crystal & symmetry & functional & result \\
\hline
Pd₈Ga₂B (palladium gallium boride) & C2/m & r²SCAN & per-atom electron population of the occupied B(2p) states 2.2; EF-referenced center of mass of the occupied B 2p partial DOS -4.45 eV \\
Ca4RhCuZn2 & P-6m2 & r2SCAN+rVV10 & per-atom electron population of the occupied Rh(4d) states 9.0; EF-referenced center of mass of the occupied Rh 4d partial DOS -2.03 eV; per-atom electron population of the occupied Cu(3d) states 9.9; EF-referenced center of mass of the occupied Cu 3d partial DOS -3.22 eV; per-atom electron population of the occupied Zn(3d) states 10; EF-referenced center of mass of the occupied Zn 3d partial DOS -7.37 eV \\
Ca3AgGa3 & C2/m & r²SCAN & per-atom electron population of the occupied Ag(4d) states 9.8; EF-referenced center of mass of the occupied Ag 4d partial DOS -5.12 eV; per-atom electron population of the occupied Ga(4s) states 1.4; EF-referenced center of mass of the occupied Ga 4s partial DOS -6.07 eV; per-atom electron population of the occupied Ga(4p) states 2.9; EF-referenced center of mass of the occupied Ga 4p partial DOS -1.75 eV \\
intermetallic La₂Au₂Ga₃ & C2/m & r²SCAN & per-atom electron population of the occupied La(5d) states 2.2; EF-referenced center of mass of the occupied La 5d partial DOS -2.32 eV; per-atom electron population of the occupied La(4f) states 0.2; EF-referenced center of mass of the occupied La 4f partial DOS -1.92 eV; per-atom electron population of the occupied Au(5d) states 9.5; EF-referenced center of mass of the occupied Au 5d partial DOS -4.95 eV \\